DFT results

1. (001) Fe$_{3}$Co$_{2}$ surface (#139), 7.0 Å film: BEEF-vdW average DOS within approximately ±0.2 eV of the Fermi level 1.313 states/eV per atom, spin polarization near E$_{F}$ -74.97 %, largest atomic spin magnetic moment 2.928 μB
2. AgZnGa (#156): r²SCAN average DOS within approximately ±0.2 eV of the Fermi level 0.300 states/eV per atom, average Fermi velocity 10.74 10⁵ m/s
3. Ca2AlSi (Amm2), (010) surface, 11.1 Å film: r²SCAN average DOS within approximately ±0.2 eV of the Fermi level 0.390 states/eV per atom
4. Hf$_{2}$Zr$_{3}$N$_{4}$ (#164): HSE average DOS within approximately ±0.2 eV of the Fermi level 0.334 states/eV per atom
5. NiTe, atomically thin sheet: r²SCAN average DOS within approximately ±0.2 eV of the Fermi level 0.845 states/eV per atom
6. NbRhNi (#107): GGA-PBEsol average DOS within approximately ±0.2 eV of the Fermi level 0.534 states/eV per atom, average Fermi velocity 3.555 10⁵ m/s, C$_{11}$ 256.5 GPa, C$_{12}$ 267.6 GPa, C$_{13}$ 172.4 GPa, C$_{33}$ 377.1 GPa
7. CaZnGa (#194): optB88-vdW average DOS within approximately ±0.2 eV of the Fermi level 0.438 states/eV per atom
8. (110) IrRh$_{2}$Pt surface (#123), 7.6 Å film: HSEsol+SOC average DOS within approximately ±0.2 eV of the Fermi level 1.016 states/eV per atom
9. Re$_{5}$Ga (#65), on the lattice of Mn5Ga: optB86b-vdW average DOS within approximately ±0.2 eV of the Fermi level 0.585 states/eV per atom
10. Hf$_{2}$CuH$_{2}$ (#139), on the lattice of Hf2PdH2: OFR2 average DOS within approximately ±0.2 eV of the Fermi level 0.617 states/eV per atom
11. Ni5SnSb (P4/mmm): vdW-DF3-opt1 average DOS within approximately ±0.2 eV of the Fermi level 0.520 states/eV per atom
12. LuNi$_{5}$ (#191), +1% uniaxial strain along [0001]: GGA-PBEsol average DOS within approximately ±0.2 eV of the Fermi level 1.065 states/eV per atom, spin polarization near E$_{F}$ -19.96 %, largest atomic spin magnetic moment 0.354 μB, strain energy per atom 1.151 meV atom⁻¹, axial stress under uniaxial loading (tensile positive) 2.856 GPa
13. HgHfPd (P4/nmm): PBEsol+SOC average DOS within approximately ±0.2 eV of the Fermi level 0.524 states/eV per atom
14. (001) Rh$_{5}$CuAl$_{6}$ surface (#71), 19.1 Å film: rev-vdW-DF2 average DOS within approximately ±0.2 eV of the Fermi level 0.338 states/eV per atom
15. AgY$_{2}$ (#123), on the lattice of MgY2: r²SCAN average DOS within approximately ±0.2 eV of the Fermi level 1.209 states/eV per atom, orientationally averaged unscreened plasma frequency 3.318 eV, unscreened plasma energy in the basal plane 3.764 eV, Drude plasma frequency for light polarized along c 2.169 eV, ⟨ρλ⟩ (orientational average) 15.24 10⁻¹⁶ Ω m², basal-plane ρλ 12.04 10⁻¹⁶ Ω m²
16. TiTa$_{5}$Ge$_{3}$ (#146): SG4 average DOS within approximately ±0.2 eV of the Fermi level 0.467 states/eV per atom
17. Au$_{2}$AgSn$_{4}$ (#166): GGA-PBEsol average DOS within approximately ±0.2 eV of the Fermi level 0.399 states/eV per atom, modulus of rigidity (Hill average) 16.10 GPa, modulus of elasticity (Hill average) 45.26 GPa, C$_{11}$ 98.83 GPa, C$_{12}$ 76.92 GPa, C$_{13}$ 62.47 GPa
18. (100) TiAl$_{8}$ surface (#139), 8.6 Å film: MVS (remark: doubtful) average DOS within approximately ±0.2 eV of the Fermi level 0.582 states/eV per atom
19. CsTcF$_{6}$ (#166), -3% biaxial strain in the (0001) plane: r²SCAN (remark: doubtful: the average over energy may be far from the value at the Fermi level itself, and can even change the other way) average DOS within approximately ±0.2 eV of the Fermi level 1.868 states/eV per atom
20. VIr$_{3}$ (#221), on the lattice of TiIr3: DFT-LDA average DOS within approximately ±0.2 eV of the Fermi level 0.572 states/eV per atom, average Fermi velocity 4.663 10⁵ m/s
21. HfLiNi (#107): AM05 average DOS within approximately ±0.2 eV of the Fermi level 0.505 states/eV per atom, average Fermi velocity 3.491 10⁵ m/s
22. TlKIn$_{2}$O$_{2}$ (#8): MGGAC average DOS within approximately ±0.2 eV of the Fermi level 0.089 states/eV per atom
23. CePt$_{5}$ (#191): PBEsol+SOC average DOS within approximately ±0.2 eV of the Fermi level 1.654 states/eV per atom, largest atomic spin magnetic moment 0.230 μB, largest orbital moment magnitude on any atom 0.166 μB
24. Zn5Pb (R32), on the lattice of Ni5Pb: r²SCAN average DOS within approximately ±0.2 eV of the Fermi level 0.284 states/eV per atom
25. Mo$_{4}$AuGeC$_{2}$ (#187): MS0 average DOS within approximately ±0.2 eV of the Fermi level 0.541 states/eV per atom
26. Mg4Zn3Ga (P4/mmm): r2SCAN+SOC average DOS within approximately ±0.2 eV of the Fermi level 0.317 states/eV per atom
27. Zn$_{2}$SnC$_{2}$ (#44): DFT-LDA average DOS within approximately ±0.2 eV of the Fermi level 0.291 states/eV per atom
28. LaScGa$_{2}$ (#123): HSE average DOS within approximately ±0.2 eV of the Fermi level 0.442 states/eV per atom, average Fermi velocity 5.129 10⁵ m/s
29. LaAg$_{3}$Ga (#107): HSE average DOS within approximately ±0.2 eV of the Fermi level 0.561 states/eV per atom
30. YFeAl4 (Pmma), (001) surface, 6.7 Å film: GGA-PBEsol average DOS within approximately ±0.2 eV of the Fermi level 0.827 states/eV per atom
31. MoAlB$_{4}$ (#191): rSCAN average DOS within approximately ±0.2 eV of the Fermi level 0.369 states/eV per atom
32. ScPdSn (#216), on the lattice of ScNiSn: GGA-PBEsol average DOS within approximately ±0.2 eV of the Fermi level 0.889 states/eV per atom, average Fermi velocity 3.468 10⁵ m/s, orientationally averaged unscreened plasma frequency 4.410 eV, ⟨ρλ⟩ (orientational average) 10.71 10⁻¹⁶ Ω m²